Within r²SCAN, YbCdTiSbO7 [No. 74] is found to have a calculated band-gap energy of 0.75 eV.

RbSbF3Br(010) surface [No. 2] (13.6 Å film) was studied in SOGGA, where its calculated band-gap energy equals 3.78 eV.

Within r²SCAN, YScMg2Pd4 [No. 166] is found to have a calculated band-gap energy of 0.00 eV.

Within HSE06+D3, C15H10O2 [P-1] is found to have a calculated band-gap energy of 2.57 eV.

AuSe [C2/m] was studied in PBE0, where its calculated band-gap energy equals 1.56 eV. In experiments on it, the band gap is 0.6 eV (α, bulk).

In2AlAsSb2 [I-4m2] was studied in LAK, where its calculated band-gap energy equals 0.73 eV.

KLi3O2 [P21/c] was studied in HSE, where its calculated band-gap energy equals 4.79 eV.

Within HSE, Ta9Cu [No. 65] is found to have a calculated band-gap energy of 0.00 eV.